formula  space group  functional  result
magnesium beryllium selenide (MgBe₂Se₃)  #9  r2SCAN+rVV10  unit cell volume 473.0 Å³; number of formula units Z 4
titanium nitride (Ti₂₉N₃₁)  #123  r²SCAN  unit cell volume (60 atoms) 577.2 Å³
Sc₂Zr₂Fe₂Si₃Ge  #8  HSE06  unit cell volume 321.0 Å³; number of formula units Z 2
manganese vanadium platinum carbide (MnV₄PtC₂)  #71  PBEsol  unit cell volume 173.9 Å³; number of atoms in the cell 16; volume per atom 10.87 Å³
In₃Ga₂As₂Sb₃  #160  SevenNet-l3i5 (machine-learned potential)  volume of the conventional unit cell (hexagonal axes) 942.8 Å³; number of formula units Z 3
layered perovskite Rb₂MnF₄  -  PBEsol  unit cell volume (Z = 2) 243.7 Å³
thorium phosphide (ThP₂)  #129  r2SCAN+rVV10  cell volume V 131.0 Å³; number of atoms in the cell 6
K3Ba(CN2)(OCN)3  P1  r²SCAN  volume of the unit cell 261.6 Å³; number of formula units Z 1
cubic RbCuF₃  -  PBE  unit-cell volume 70.82 Å³; number of formula units Z 1
LaRh₂B₂C  #139  PET-MAD-S 1.6 (machine-learned potential)  cell volume V 154.1 Å³; number of formula units Z 2; volume per atom 12.84 Å³
Ni2Pd3  P4/nmm  r²SCAN  volume of the conventional unit cell 133.1 Å³; number of formula units Z 2; volume per atom 13.31 Å³
sodium strontium lanthanum telluride (NaSr₂LaTe₄)  #10  PET-OMAD-S (machine-learned potential)  unit cell volume (8 atoms) 276.8 Å³; volume per atom 34.60 Å³
yttrium cobalt ruthenium silicide (YCoRuSi₂)  #119  r²SCAN  unit cell volume (Z = 2) 155.4 Å³; volume per atom 15.54 Å³
indium gallium aluminum phosphide (InGaAlP₃)  #107  PET-MAD-S 1.6 (machine-learned potential)  unit cell volume (Z = 2) 232.6 Å³; volume per atom 19.38 Å³
CuInW2O8  C2/c  PBEsol  unit cell volume (Z = 4) 552.7 Å³; volume per atom 11.51 Å³
hexagonal GaS  -  PET-OMAD-S+D3(BJ) (machine-learned potential)  unit cell volume (Z = 4) 161.9 Å³
yttrium nickel boride (YNiB₂)  #38  HISS  conventional cell volume 107.8 Å³; number of atoms in the cell 8; volume per atom 13.48 Å³
SnSi₂CGe₂  #44  PBEsol  conventional cell volume (Z = 2) 227.9 Å³
Li₃BiBrCl₅  #1  PBEsol  volume of the conventional unit cell 223.2 Å³; number of formula units Z 1
UO₂(SeO₃)  #15  r2SCAN+D4  unit cell volume (112 atoms) 1861 Å³
cubic BaCl₂  #225  PBE  cell volume 403.9 Å³; number of atoms in the cell 12
NbRh2Co  P4/mmm  r²SCAN  unit cell volume (Z = 1) 54.41 Å³
Sn₇Ge₃Pb₂  #156  LDA  unit cell volume 387.5 Å³; number of formula units Z 1
BaZnOSe  #156  PET-MAD-S 1.6 (machine-learned potential)  volume of the conventional unit cell 90.81 Å³; number of atoms in the cell 4; volume per atom 22.70 Å³
tantalum vanadium silicide (TaVSi)  #129  PET-MAD-S 1.6 (machine-learned potential)  volume of the unit cell 86.85 Å³; number of atoms in the cell 6
CdIBr  P63mc  r2SCAN+rVV10  cell volume V 194.1 Å³; number of atoms in the cell 6
intermetallic CdAgPt₂In₂  #115  PET-OMAD-S (machine-learned potential)  volume of the conventional unit cell (Z = 1) 125.6 Å³; volume per atom 20.94 Å³
indium chloride (InCl₃)  #12  PBEsol  volume of the conventional unit cell 460.8 Å³; number of formula units Z 4
Mg2Hg3SSe4  R3m  r²SCAN  volume of the conventional unit cell (hexagonal axes) 826.8 Å³; number of formula units Z 3
Tc4Pd3Zn  P-6m2  r²SCAN  cell volume V 114.3 Å³; number of atoms in the cell 8
barium iron hydride (Ba₂FeH₆)  #225  TPSSh  unit-cell volume (Z = 4) 473.3 Å³
VWO4  I41md  r2SCAN+U  cell volume V 262.3 Å³; number of atoms in the cell 24